Simulation summary

Q: What does DFT (r2SCAN) give for Y4MgRh5 [P4/mmm]?
A: The states at the Fermi level is 0.32 per eV per atom.

Task: estimate the DFT (r2SCAN) result for LaMgIn [P-62m, hexagonal].
Answer: states at the Fermi level 0.14 per eV per atom

Q: What does DFT (r2SCAN) give for Pd6Pt5Cu [Cmmm, orthorhombic]?
A: The states at the Fermi level is 1.61 per eV per atom.

Task: estimate the DFT (r2SCAN) result for La5Co2Ga [I4/mcm, tetragonal].
Answer: states at the Fermi level 0.73 per eV per atom

Task: estimate the DFT (r2SCAN) result for ScTiRhIr [F-43m].
Answer: states at the Fermi level 0.77 per eV per atom

Task: estimate the DFT (r2SCAN) result for Zr12In3Sb [Pmmm].
Answer: states at the Fermi level 0.96 per eV per atom

Q: What does DFT (r2SCAN) give for Zr3Rh2Si4 [C2/m, monoclinic]?
A: The states at the Fermi level is 0.38 per eV per atom.

Task: estimate the DFT (r2SCAN) result for LaAg6Zn2 [P4/mmm, tetragonal].
Answer: states at the Fermi level 0.43 per eV per atom